tetragonal AgCd$_2$AlTe$_4$ (#121), Sr$_{\mathrm{Ag}}$ defect, at the allowed chemical potentials that minimize its formation energy | r2SCAN+rVV10 with HSE06 band edges | defect formation energy ΔH$_D$,q (q = +1, E$_F$ = E$_V$) 0.57 eV | defect formation energy ΔH$_D$,q (q = 0, E$_F$ = E$_V$) 2.38 eV | defect formation energy ΔH$_D$,q (q = -1, E$_F$ = E$_V$) 4.64 eV
AgInSeS (Cc), F on Se's site, in the growth that favours it most | r2SCAN+rVV10 with HSE06 band edges | defect formation energy ΔH$_D$,q (q = +1, E$_F$ = E$_V$) 0.48 eV | defect formation energy ΔH$_D$,q (q = 0, E$_F$ = E$_V$) 1.68 eV | defect formation energy ΔH$_D$,q (q = -1, E$_F$ = E$_V$) 2.91 eV
hexagonal Dy$_3$AgGeS$_7$ (#173), Zr$_{\mathrm{Dy}}$ defect, at the allowed chemical potentials that minimize its formation energy | r2SCAN with HSE06 band edges | defect formation energy ΔH$_D$,q (q = +1, E$_F$ = E$_V$) -0.48 eV | defect formation energy ΔH$_D$,q (q = 0, E$_F$ = E$_V$) 1.58 eV | defect formation energy ΔH$_D$,q (q = -2, E$_F$ = E$_V$) 6.79 eV | defect formation energy ΔH$_D$,q (q = -3, E$_F$ = E$_V$) 8.81 eV
β-GaS (P63/mmc), P on S's site, in the growth that favours it most | r2SCAN+rVV10 with HSE06 band edges | defect formation energy ΔH$_D$,q (q = 0, E$_F$ = E$_V$) 1.51 eV | defect formation energy ΔH$_D$,q (q = -1, E$_F$ = E$_V$) 2.07 eV
monoclinic AgCdInS$_3$ (#8), V$_{\mathrm{S}}$ defect, lattice site 2a (0.5 0 0.25), growth environment most favourable for its incorporation | r2SCAN+rVV10 with HSE06 band edges | defect formation energy ΔH$_D$,q (q = +2, E$_F$ = E$_V$) 1.33 eV | defect formation energy ΔH$_D$,q (q = 0, E$_F$ = E$_V$) 1.45 eV | defect formation energy ΔH$_D$,q (q = -1, E$_F$ = E$_V$) 3.00 eV
orthorhombic InAsS$_3$ (#62), V$_{\mathrm{As}}$ defect, at the allowed chemical potentials that minimize its formation energy | r2SCAN+rVV10 with HSE06 band edges (remark: further charges may be stable) | defect formation energy ΔH$_D$,q (q = +1, E$_F$ = E$_V$) -0.07 eV | defect formation energy ΔH$_D$,q (q = -1, E$_F$ = E$_V$) 2.36 eV | defect formation energy ΔH$_D$,q (q = -3, E$_F$ = E$_V$) 4.85 eV
rutile MgF2 (P42/mnm), interstitial H, in the growth that favours it most | r2SCAN with HSE06 band edges (remark: further charges may be stable) | defect formation energy ΔH$_D$,q (q = +1, E$_F$ = E$_V$) -2.82 eV | defect formation energy ΔH$_D$,q (q = 0, E$_F$ = E$_V$) 3.85 eV | defect formation energy ΔH$_D$,q (q = -1, E$_F$ = E$_V$) 10.50 eV
trigonal Sr$_3$Al$_3$Ge$_2$SbO$_{14}$ (#150), N$_{\mathrm{O}}$ defect, 6g position, fractional coordinates 0.16, 0.7, 0.33, growth environment where the defect forms most readily | r2SCAN with HSE06 band edges | defect formation energy ΔH$_D$,q (q = +3, E$_F$ = E$_V$) 0.82 eV | defect formation energy ΔH$_D$,q (q = +2, E$_F$ = E$_V$) 1.00 eV | defect formation energy ΔH$_D$,q (q = +1, E$_F$ = E$_V$) 2.23 eV | defect formation energy ΔH$_D$,q (q = 0, E$_F$ = E$_V$) 3.55 eV | defect formation energy ΔH$_D$,q (q = -1, E$_F$ = E$_V$) 6.14 eV
monoclinic Rb$_3$Tl$_2$I$_5$ (#12), V$_{\mathrm{I}}$ defect, 2c site (0, 0, 0.5), most favorable growth conditions for this defect | r2SCAN+rVV10 with HSE06 band edges | defect formation energy ΔH$_D$,q (q = +1, E$_F$ = E$_V$) -1.09 eV | defect formation energy ΔH$_D$,q (q = 0, E$_F$ = E$_V$) 1.63 eV | defect formation energy ΔH$_D$,q (q = -1, E$_F$ = E$_V$) 4.82 eV
LiNbO3-type ZnTiO$_3$ (#161), Zn$_{\mathrm{Ti}}$ defect, at the allowed chemical potentials that minimize its formation energy | r2SCAN with HSE06 band edges | defect formation energy ΔH$_D$,q (q = +1, E$_F$ = E$_V$) 2.95 eV | defect formation energy ΔH$_D$,q (q = -1, E$_F$ = E$_V$) 4.32 eV | defect formation energy ΔH$_D$,q (q = -2, E$_F$ = E$_V$) 5.14 eV
orthorhombic Y$_2$TeSe$_2$ (#71), Zr$_{\mathrm{Y}}$ defect, at the allowed chemical potentials that minimize its formation energy | r2SCAN+rVV10 with HSE06 band edges (remark: further charges may be stable) | defect formation energy ΔH$_D$,q (q = +1, E$_F$ = E$_V$) -0.90 eV | defect formation energy ΔH$_D$,q (q = 0, E$_F$ = E$_V$) 0.80 eV | defect formation energy ΔH$_D$,q (q = -1, E$_F$ = E$_V$) 3.04 eV | defect formation energy ΔH$_D$,q (q = -2, E$_F$ = E$_V$) 5.54 eV
orthorhombic ordered W$_{0.5}$Mo$_{0.5}$S$_2$ (#38), N$_{\mathrm{S}}$ defect, Wyck. 4e, frac. coords 0.5 0.12 0.83, defect's lowest-energy growth limit | r2SCAN+rVV10 with HSE06 band edges | defect formation energy ΔH$_D$,q (q = 0, E$_F$ = E$_V$) 1.63 eV | defect formation energy ΔH$_D$,q (q = -1, E$_F$ = E$_V$) 1.73 eV
tetragonal In$_2$GeSe (#122), Se$_{\mathrm{i}}$ defect, at the allowed chemical potentials that minimize its formation energy | r2SCAN+rVV10 with HSE06 band edges (remark: further charges may be stable) | defect formation energy ΔH$_D$,q (q = 0, E$_F$ = E$_V$) 2.04 eV
Ba2CaC6O6N6 (R-3), K on Ba's site, in equilibrium with the phases into which the crystal would decompose | r2SCAN with HSE06 band edges (remark: further charges may be stable) | defect formation energy ΔH$_D$,q (q = 0, E$_F$ = E$_V$) 2.44 eV | defect formation energy ΔH$_D$,q (q = -1, E$_F$ = E$_V$) 3.85 eV
Cu2GaBS4 (I-4, tetragonal), Sm on the Cu site, 2c site at fractional coordinates (0, 0.5, 0.25), growth optimized for forming this defect | r2SCAN with HSE06 band edges (remark: further charges may be stable) | defect formation energy ΔH$_D$,q (q = -4, E$_F$ = E$_V$) 15.60 eV
CaB4O7 (Pmn21), interstitial Ca, in the growth that favours it most | r2SCAN with HSE06 band edges (remark: further charges may be stable) | defect formation energy ΔH$_D$,q (q = +1, E$_F$ = E$_V$) 5.37 eV | defect formation energy ΔH$_D$,q (q = 0, E$_F$ = E$_V$) 12.60 eV
ilmenite-type ZnGeO3 (R-3), Cl on O's site, in the growth that favours it most | r2SCAN with HSE06 band edges | defect formation energy ΔH$_D$,q (q = 0, E$_F$ = E$_V$) 3.85 eV
Si2ON2 (Cmc21), Si on N's site, in the growth that favours it most | r2SCAN with HSE06 band edges (remark: further charges may be stable) | defect formation energy ΔH$_D$,q (q = +2, E$_F$ = E$_V$) 2.28 eV | defect formation energy ΔH$_D$,q (q = +1, E$_F$ = E$_V$) 3.38 eV | defect formation energy ΔH$_D$,q (q = 0, E$_F$ = E$_V$) 5.05 eV | defect formation energy ΔH$_D$,q (q = -1, E$_F$ = E$_V$) 8.20 eV
BaAgAs (P63/mmc), Ag on Ba's site, in the growth that favours it most | r2SCAN+rVV10 with HSE06 band edges | defect formation energy ΔH$_D$,q (q = 0, E$_F$ = E$_V$) 1.13 eV | defect formation energy ΔH$_D$,q (q = -1, E$_F$ = E$_V$) 1.13 eV
Ca3(PO4)2 (R-3m), interstitial H, in the growth that favours it most | r2SCAN with HSE06 band edges | defect formation energy ΔH$_D$,q (q = +1, E$_F$ = E$_V$) -1.82 eV | defect formation energy ΔH$_D$,q (q = -1, E$_F$ = E$_V$) 7.41 eV
monoclinic Tl$_2$HfSe$_3$ (#11), Tl$_{\mathrm{Se}}$ defect, Wyck. 2e, frac. coords 0.45 0.25 0.29, defect's lowest-energy growth limit | r2SCAN+rVV10 with HSE06 band edges (remark: further charges may be stable) | defect formation energy ΔH$_D$,q (q = +3, E$_F$ = E$_V$) 1.06 eV | defect formation energy ΔH$_D$,q (q = +2, E$_F$ = E$_V$) 1.23 eV | defect formation energy ΔH$_D$,q (q = +1, E$_F$ = E$_V$) 1.67 eV | defect formation energy ΔH$_D$,q (q = 0, E$_F$ = E$_V$) 2.37 eV | defect formation energy ΔH$_D$,q (q = -1, E$_F$ = E$_V$) 3.02 eV
triclinic RuSi$_4$P$_4$ (#1), V$_{\mathrm{Si}}$ defect, lattice site 1a (0.84 0.97 0.69), growth environment most favourable for its incorporation | r2SCAN with HSE06 band edges (remark: further charges may be stable) | defect formation energy ΔH$_D$,q (q = 0, E$_F$ = E$_V$) 3.10 eV | defect formation energy ΔH$_D$,q (q = -1, E$_F$ = E$_V$) 4.26 eV | defect formation energy ΔH$_D$,q (q = -2, E$_F$ = E$_V$) 5.92 eV | defect formation energy ΔH$_D$,q (q = -3, E$_F$ = E$_V$) 7.98 eV | defect formation energy ΔH$_D$,q (q = -4, E$_F$ = E$_V$) 10.77 eV
SbP5O14 (Pnma), O vacancy, site 8d at 0.12 0.5 0.68, in the growth that favours it most | r2SCAN with HSE06 band edges (remark: further charges may be stable) | defect formation energy ΔH$_D$,q (q = +2, E$_F$ = E$_V$) -4.58 eV | defect formation energy ΔH$_D$,q (q = 0, E$_F$ = E$_V$) 1.25 eV | defect formation energy ΔH$_D$,q (q = -1, E$_F$ = E$_V$) 5.79 eV | defect formation energy ΔH$_D$,q (q = -2, E$_F$ = E$_V$) 9.13 eV
rhombohedral Sb$_2$Te$_3$ (#166), I$_{\mathrm{Te}}$ defect, 6c site (0, 0, 0.21), most favorable growth conditions for this defect | r2SCAN+rVV10 with HSE06 band edges (remark: further charges may be stable) | defect formation energy ΔH$_D$,q (q = +1, E$_F$ = E$_V$) 0.68 eV | defect formation energy ΔH$_D$,q (q = 0, E$_F$ = E$_V$) 1.12 eV